DFT results

Hf5S8 (R-3m) by r2SCAN -> N(EF) with SOC 0.31 per eV per atom, cohesive energy with SOC 5.89 eV per atom
Hf3Ti3CoTe2 (P-62m) by r2SCAN -> N(EF) with SOC 0.64 per eV per atom
TiTa4Mo5 (P4/mmm) by r2SCAN -> N(EF) with SOC 0.93 per eV per atom
TaNb6Zn (Amm2) by r2SCAN -> N(EF) with SOC 1.06 per eV per atom, cohesive energy with SOC 5.89 eV per atom
Mg4Rh2PdAu (R-3m) by r2SCAN -> N(EF) with SOC 0.17 per eV per atom
HfZr3Ag2 (P4mm) by r2SCAN -> N(EF) with SOC 0.47 per eV per atom
V12IrGa3 (Pmmm) by r2SCAN -> N(EF) with SOC 1.07 per eV per atom
Pa2NHSe2 (Ibam) by r2SCAN -> N(EF) with SOC 0.53 per eV per atom
Y3ThRu4 (R-3m) by r2SCAN -> N(EF) with SOC 0.49 per eV per atom
Al3Te4 (R-3m) by r2SCAN+rVV10 -> N(EF) with SOC 0.19 per eV per atom
Sr2MgAu4Zn3 (P-4m2) by r2SCAN -> N(EF) with SOC 0.40 per eV per atom
CaCoNp2N4 (Cmcm) by r2SCAN -> N(EF) with SOC 0.55 per eV per atom
Ta5VC6 (C2/m) by r2SCAN -> N(EF) with SOC 0.30 per eV per atom, cohesive energy with SOC 7.97 eV per atom
VPt3Zn2 (P4/mmm) by r2SCAN -> N(EF) with SOC 0.37 per eV per atom, cohesive energy with SOC 4.45 eV per atom
LaYPdPt (Amm2) by r2SCAN -> N(EF) with SOC 0.63 per eV per atom
CrRh2Pt (P4/mmm) by r2SCAN -> N(EF) with SOC 0.99 per eV per atom, cohesive energy with SOC 5.02 eV per atom
Ba6Au5Bi (Immm) by r2SCAN -> N(EF) with SOC 0.71 per eV per atom
V3W3Si2 (R32) by r2SCAN -> N(EF) with SOC 0.38 per eV per atom, cohesive energy with SOC 6.14 eV per atom
Ru2GeSb (Pmc21) by r2SCAN -> N(EF) with SOC 0.29 per eV per atom
NbIrAl (P-62m) by r2SCAN -> N(EF) with SOC 0.43 per eV per atom, cohesive energy with SOC 6.17 eV per atom
V2RhPt (P4/mmm) by r2SCAN -> N(EF) with SOC 0.77 per eV per atom, cohesive energy with SOC 5.46 eV per atom
V3WMo3 (P2_1/m) by r2SCAN -> N(EF) with SOC 0.57 per eV per atom
Hf2TiRh9 (P4/mmm) by r2SCAN -> N(EF) with SOC 0.85 per eV per atom, cohesive energy with SOC 6.07 eV per atom
Y3Rh2Sn (P4/mmm) by r2SCAN -> N(EF) with SOC 0.44 per eV per atom